Within HSE06 + spin-orbit coupling, the InP0.9375As0.0625/Ga0.125In0.875P heterojunction, (001) orientation, at the in-plane lattice constant of InP is found to have a conduction band offset (second layer relative to the first layer) of 0.038 eV, a valence band offset (first layer relative to the second layer) of -0.003 eV, a computed E_g(first layer) of 1.309 eV and a computed E_g(second layer) of 1.345 eV.